Sn3SSe2 in Immm; GGA-PBEsol; conventional cell volume 305.4 Å³; number of formula units Z 2; volume per atom 25.45 Å³
merenskyite (PdTe2); r²SCAN; conventional cell volume 75.18 Å³; number of atoms in the cell 3
cubic ZrSe2 in Fm-3m; GGA-PBE; conventional cell volume (Z = 4) 287.5 Å³
cubic TiWBe2 in Fm-3m; GGA-PBEsol; conventional cell volume 191.2 Å³; number of formula units Z 4
trigonal SrHfB2C2 in P-3m1; PET-MAD-S 1.6 (machine-learned potential); conventional cell volume (6 atoms) 62.42 Å³; volume per atom 10.40 Å³
hexagonal ScVN2 in P63/mmc; r²SCAN; conventional cell volume 77.44 Å³; number of formula units Z 2
C15 HfW2 in Fd-3m; PET-OMAD-S (machine-learned potential); conventional cell volume (Z = 8) 429.9 Å³
monoclinic WNb2C3 in Cm; PET-MAD-S 1.6 (machine-learned potential); conventional cell volume (12 atoms) 135.4 Å³; volume per atom 11.29 Å³
monoclinic HfTa2C2 in C2/m; PET-OMAD-S (machine-learned potential); conventional cell volume 134.2 Å³; number of atoms in the cell 10
orthorhombic Al2In2NAs2Sb in Pmm2; PBE+D4; conventional cell volume (8 atoms) 183.3 Å³; volume per atom 22.91 Å³
orthorhombic ordered K0.2Na0.8Cl in Immm; DFT-LDA; conventional cell volume 440.8 Å³; number of atoms in the cell 20; volume per atom 22.04 Å³
elpasolite Cs2NaYCl6; r2SCAN+rVV10; conventional cell volume (40 atoms) 1205 Å³; volume per atom 30.12 Å³
orthorhombic Hf4Fe3Pd in Pmmm; r²SCAN; conventional cell volume 130.9 Å³; number of formula units Z 1; volume per atom 16.36 Å³
Al2B3N4P in Imm2; GGA-PBEsol; conventional cell volume 175.0 Å³; number of formula units Z 2
NaCl-type SnSe; r2SCAN+rVV10; conventional cell volume (Z = 4) 214.2 Å³
tetragonal Co5Zn4 in I4/mmm; r²SCAN; conventional cell volume 213.1 Å³; number of atoms in the cell 18; volume per atom 11.84 Å³
SrSe in F-43m; r2SCAN+rVV10; conventional cell volume 328.3 Å³; number of formula units Z 4; volume per atom 41.04 Å³
Au in C2/m; PET-OMAD-S (machine-learned potential) (remark: doubtful); conventional cell volume 101.7 Å³; number of atoms in the cell 6
orthorhombic CdZn2STe2 in C222; SOGGA; conventional cell volume 283.4 Å³; number of formula units Z 2
rhombohedral Eu6NpO12 in R-3; r²SCAN; conventional cell volume (hexagonal axes) 843.0 Å³; number of atoms in the cell 57
monoclinic Ca3AlN3 in C2/m; r²SCAN; conventional cell volume (Z = 4) 404.6 Å³
B1 NpSb; HSE12s; conventional cell volume (8 atoms) 240.0 Å³; volume per atom 30.00 Å³
tetragonal Mn4SeTe3 in P4mm; PBE+D3(BJ) (remark: not the ground state); conventional cell volume 162.4 Å³; number of formula units Z 1
monoclinic VCuI2F in C2/m; MACE-MPA-0 (machine-learned potential); conventional cell volume (10 atoms) 262.3 Å³